Simulation summary

Task: estimate the hybrid DFT (HSE06) result for LaP₅ (space group P2₁/m).
Answer: computed energy band gap 0.44 eV

Task: estimate the hybrid DFT (HSE06) result for MgZn7O8 (space group Cm).
Answer: computed energy band gap 2.82 eV

Q: What does TASK give for HfZrSi₄C₆ (space group Cm) (+2% biaxial strain in the (001) plane)?
A: The computed energy band gap is 0.98 eV.

Task: estimate the HISS result for YPd₅Al₄ (space group P4/mmm) (+0.75% uniaxial strain along [100]).
Answer: computed energy band gap 0.00 eV

Q: What does r2SCAN+SOC give for Zn2InN (space group R-3m)?
A: The computed energy band gap is 0.00 eV.

Task: estimate the Hartree-Fock result for RuIn3 (space group P42/mnm) (-2.4% biaxial strain in the (110) plane).
Answer: computed energy band gap 3.97 eV

Task: estimate the DFT (r2SCAN) result for Ga5Sb3N5As3 (space group Pm).
Answer: computed energy band gap 0.00 eV

When Ca5In2Sb6 (Pbam) is measured, the optical gap is 0.64 eV (Ca5Ga2As6 type, optical absorption).
Q: What does hybrid DFT (HSE06) give for Ca₅In₂Sb₆ (space group Pbam)?
A: The computed energy band gap is 0.63 eV.

Task: estimate the hybrid DFT (HSE06) result for KBiTeS (space group P21/c).
Answer: computed energy band gap 1.77 eV

Q: What does r2SCAN+rVV10 give for SrBiAuTe3 (space group P21/m)?
A: The computed energy band gap is 0.76 eV.

Task: estimate the hybrid DFT (HSE06) result for PaMoO₅ (space group C2/c).
Answer: computed energy band gap 1.14 eV

Task: estimate the hybrid DFT (HSE06) result for Na3CrSiCO7 (space group P21/m).
Answer: computed energy band gap 4.26 eV

Task: estimate the HISS result for inverse Heusler Mn₂RuSn (space group F4̄3m).
Answer: computed energy band gap 0.00 eV

Q: What does DFT (r2SCAN) give for MgZrAuZn (space group F4̄3m)?
A: The computed energy band gap is 0.00 eV.

Task: estimate the hybrid DFT (HSE06) result for C₅H₉N₃O₂ (space group P2₁/c).
Answer: computed energy band gap 5.65 eV

Q: What does hybrid DFT (HSE06) give for ZrZnGe₂ (space group P4/nmm)?
A: The computed energy band gap is 0.00 eV.